Computed values

Ba2GeSe2S2 in P21/m, no. 11; r2SCAN+rVV10; 50 K vibrational entropy 44.8 J/(mol K); 100 K vibrational entropy 111.3 J/(mol K); 200 K vibrational entropy 207.2 J/(mol K); 298 K vibrational entropy 270.9 J/(mol K); 600 K vibrational entropy 389.2 J/(mol K); 1000 K vibrational entropy 477.4 J/(mol K)
cuprostibite (dicopper antimonide) (Cu2Sb); r2SCAN meta-GGA; 50 K vibrational entropy 16.2 J/(mol K); 100 K vibrational entropy 47.4 J/(mol K); 200 K vibrational entropy 91.8 J/(mol K); 298 K vibrational entropy 120.3 J/(mol K); 600 K vibrational entropy 171.6 J/(mol K); 1000 K vibrational entropy 209.7 J/(mol K); vs measured: standard entropy = 126.4 J/(mol K) (298 K)
double perovskite LiPr2OsO6; r2SCAN meta-GGA; 50 K vibrational entropy 16 J/(mol K); 100 K vibrational entropy 55 J/(mol K); 200 K vibrational entropy 139 J/(mol K); 298 K vibrational entropy 210 J/(mol K); 600 K vibrational entropy 363 J/(mol K); 1000 K vibrational entropy 485 J/(mol K)